DFT results

We ran PBEsol on MgTaAu2 [No. 123] and found that its lowest zone-center optical phonon frequency (negative if imaginary) is 77.57 cm⁻¹, its ab-plane electron-phonon resistivity at 300 K is 11.92 uOhm cm, its phonon-limited resistivity along the c axis at 300 K is 22.13 uOhm cm, its electron-phonon coupling parameter is 0.560 and its mean free path le of conduction electrons at 300 K is 7.086 nm.

We ran r2SCAN on Ga3PAs2 [No. 44] and found that its lowest zone-center optical phonon frequency (negative if imaginary) is 83.66 cm⁻¹, its average high-frequency dielectric constant is 10.73, its average lattice thermal conductivity at 300 K is 37.89 W/(m·K), its average lattice thermal conductivity of the isotopically pure crystal at 300 K is 38.80 W/(m·K) and its orientationally averaged refractive index in the long-wavelength limit is 3.276.

When Li2CaOSe [P4/mmm] is calculated with LDA, the lowest zone-center optical phonon frequency (negative if imaginary) is 55.87 cm⁻¹.

We ran MACE-MPA-0 (machine-learned potential) on TiCr5 [No. 12] ((010)-plane biaxial strain: -2.4%, cell clamped out of plane) and found that its lowest zone-center optical phonon frequency (negative if imaginary) is 185.4 cm⁻¹.